Calculated properties

Compound, Space group, Theory, Result
La2RhIr3P4, P-4m2, DFT-r2SCAN, energy above hull 8 meV/atom; cohesive energy 6.00 eV/atom; states at Fermi level 0.50 per eV per atom; unenhanced Sommerfeld coefficient 11.8 mJ/(mol K²); density 10.53 g/cm³; formation energy with spin-orbit coupling -1.167 eV/atom
BaSr₂F₈, #71, DFT-r2SCAN, energy above hull 65 meV/atom; cohesive energy 4.55 eV/atom; states at Fermi level 0.63 per eV per atom; unenhanced Sommerfeld coefficient 16.4 mJ/(mol K²); density 4.75 g/cm³
SrRhGa₂, #62, DFT-r2SCAN, energy above hull 58 meV/atom; cohesive energy 3.88 eV/atom; states at Fermi level 0.26 per eV per atom; unenhanced Sommerfeld coefficient 2.48 mJ/(mol K²); density 6.80 g/cm³
NiRhB, #43, DFT-r2SCAN, energy above hull 59 meV/atom; cohesive energy 5.68 eV/atom; states at Fermi level 0.51 per eV per atom; unenhanced Sommerfeld coefficient 3.60 mJ/(mol K²); density 8.84 g/cm³